Simulation summary

| Formula | Space group | Case | Functional | Remark | Result |
|---|---|---|---|---|---|
| C12H12F6N4Si | P-1 | - | r²SCAN+rVV10 | - | number of 1s electrons per hydrogen atom in filled states 0.6; mean energy of the filled hydrogen 1s states measured from the valence band edge -6.53 eV; number of 2p electrons per fluorine atom in filled states 5.7; mean energy of the filled fluorine 2p states measured from the valence band edge -3.27 eV |
| monoclinic C5 Ta3 V2 | C2/m, no. 12 | substitutional germanium on the carbon site (Ge_{C}) (next to 3 Ta and 3 V), on 1 of 15 sublattice sites | PET-OMat-S (machine-learned potential) | - | ΔE_sub 2.67 eV |
| orthorhombic Mn1 Nb5 | Cmmm, no. 65 | - | r2SCAN | without LO-TO splitting | highest optical phonon frequency at Γ 251 cm⁻¹ |
| tetragonal Ag3 Se4 Si1 | I4̄2m, no. 121 | - | r²SCAN+rVV10 | - | mean atoms-in-molecules (AIM) basin volume for Ag 22.8 Å^3; mean atoms-in-molecules (AIM) basin volume for Si 8.7 Å^3; mean atoms-in-molecules (AIM) basin volume for Se 29.9 Å^3 |
| orthorhombic Bi1 Se4 Sr6 | Cmcm, no. 63 | - | r²SCAN+rVV10 | - | mean atoms-in-molecules (AIM) basin volume for Sr 21.6 Å^3; mean atoms-in-molecules (AIM) basin volume for Bi 62.8 Å^3; mean atoms-in-molecules (AIM) basin volume for Se 41.9 Å^3 |
| tetragonal Cu4 Ge3 Si1 Y2 | P4̄m2, no. 115 | - | r2SCAN | - | R at λ = 450 nm 54 %; R at λ = 550 nm 52 %; R at λ = 633 nm 50 %; R at λ = 650 nm 50 % |
| hexagonal Ge3 Mg2 O8 | P6₃mc, no. 186 | - | r2SCAN | - | magnetization M 0.00 μB per atom |
| Pd6In2H | Fm-3m | - | r2SCAN | - | Pd 4d projected DOS at the Fermi level (states/eV per Pd atom) 0.47; In 5s projected DOS at the Fermi level (states/eV per In atom) 0.15; In 5p projected DOS at the Fermi level (states/eV per In atom) 0.099; H 1s projected DOS at the Fermi level (states/eV per H atom) 0.065 |